Simulation summary

WMoSe3Te (P3m1, No. 156) by PET-OMAD-S+D3(BJ) (machine-learned potential) => volume of the unit cell 118.5 Å³, number of formula units Z 1, volume per atom 19.74 Å³
Sn2TeSe4S2 (C2) by DFT (LDA) => volume of the unit cell (18 atoms) 437.3 Å³
Sr2Pd2Al (Fdd2, No. 43) by DFT-r2SCAN => volume of the unit cell (Z = 8) 986.8 Å³
Pd2AlPb (P21/c, No. 14) by DFT-PBEsol => volume of the unit cell 287.4 Å³, number of formula units Z 4